DFT results

Crystal, Symmetry, System, Theory, Remark, Result, experiment
kesterite-type Cu2S4SnZn, -, "temperature: 300, grain: 20", PBEsol, -, PBEsol phonon thermal conductivity in the c direction at 300 K from the Boltzmann transport equation 12.39 W/(m K), thermal conductivity = 4.72 W/(m K) (300 K)
Cl6PuRb2, P63mc, -, r2SCAN+rVV10, -, density of states effective mass for electrons 11 m₀; effective density of states in the conduction band at 300 K 8.8e+20 cm⁻³; energy offset of the next same-spin conduction band 0.00 eV; energy distance to the bottom of the conduction band of opposite spin 1.06 eV; effective mass of holes 5.0 m₀; density of states effective mass of holes 7.9 m₀, -
Al2O3, Pna21, "O_i, defect formation energy minimized over growth conditions", r2SCAN with HSE06 band edges, further charges may be stable, formation energy in the 0 charge state with the Fermi level at the valence band maximum 3.80 eV; formation energy in the -1 charge state with the Fermi level at the valence band maximum 7.72 eV; formation energy in the -2 charge state with the Fermi level at the valence band maximum 10.69 eV, -
Cl6Cs2MnSr, Fm-3m, -, r2SCAN+U+rVV10, -, formation energy -2.30 eV per atom, -